Calculated properties

Be2Y2SiO7 in P21 | DFT (r2SCAN) | unit cell volume 256.1 Å³ | number of atoms in the cell 24
Zr2Ge in P-62m | SevenNet-l3i5 (machine-learned potential) | volume of the conventional unit cell 184.6 Å³ | number of atoms in the cell 9
Ga2Ir2YMg in P-3m1 | r2SCAN+D3(BJ)-ATM+SOC | unit cell volume (Z = 1) 104.5 Å³
RuNb7 in Im-3m | DFT (LDA) | volume of the conventional unit cell (16 atoms) 268.0 Å³
GeBi3InTe7 in P3m1 | rVV10 | cell volume (12 atoms) 408.9 Å³ | volume per atom 34.07 Å³
MgSiO3 in R3c | DFT (PBEsol) | unit cell volume (hexagonal axes) 257.3 Å³ | number of atoms in the cell 30
CuIn7Ga8Al16O48 in C2 | DFT (r2SCAN) | volume of the conventional unit cell 1837 Å³ | number of formula units Z 2 | volume per atom 11.48 Å³
In14Co7Zr9 in Fm-3m | r2SCAN+rVV10 | unit cell volume (120 atoms) 2312 Å³
CsLiCdS2 in I-4m2 | DFT (r2SCAN) | volume of the unit cell (10 atoms) 259.9 Å³
AuTlSe2 in I-4m2 | DFT (PBEsol) | cell volume (Z = 2) 195.1 Å³
Al2Cu2Se2TeS in P1 | DFT (r2SCAN) | cell volume V (8 atoms) 176.5 Å³ | volume per atom 22.07 Å³
Ta2SiGe3 in P3m1 | optPBE-vdW | conventional cell volume 142.5 Å³ | number of formula units Z 1 | volume per atom 23.75 Å³